Compound  Symmetry  Theory  Remark  Result
half-Heusler HfRhSb  F-43m, No. 216  r²SCAN  signs depend on the cell's orientation  second-harmonic generation coefficient d14 -82.4 pm/V
Ag2CaGeS4  I222, No. 23  r²SCAN  signs depend on the cell's orientation  second-harmonic generation coefficient d14 -5.97 pm/V
NbN  I41md  r²SCAN  signs depend on the cell's orientation  second-harmonic generation coefficient d31 188 pm/V; second-harmonic generation coefficient d33 65.1 pm/V
ordered Ba0.5Ca0.5TiO3  Amm2, No. 38  r²SCAN  signs depend on the cell's orientation  second-harmonic generation coefficient d31 12.9 pm/V; second-harmonic generation coefficient d32 12.4 pm/V; second-harmonic generation coefficient d33 -0.97 pm/V
MgScAlO4  R3m  r²SCAN  signs depend on the cell's orientation  second-harmonic generation coefficient d22 -0.92 pm/V; second-harmonic generation coefficient d33 -0.67 pm/V; second-harmonic generation coefficient d31 -0.20 pm/V
Ag2F6Hf  P-62m, No. 189  r²SCAN  signs depend on the cell's orientation  second-harmonic generation coefficient d11 -1.38 pm/V
Be2MgS3  Cc, No. 9  r²SCAN  signs depend on the cell's orientation  second-harmonic generation coefficient d11 1.92 pm/V; second-harmonic generation coefficient d33 -1.88 pm/V; second-harmonic generation coefficient d12 -1.79 pm/V; second-harmonic generation coefficient d32 1.33 pm/V; second-harmonic generation coefficient d31 1.33 pm/V; second-harmonic generation coefficient d13 -0.16 pm/V
Na3OS3V  Cmc2_1, No. 36  r²SCAN  signs depend on the cell's orientation  second-harmonic generation coefficient d31 6.48 pm/V; second-harmonic generation coefficient d32 4.27 pm/V; second-harmonic generation coefficient d33 -2.21 pm/V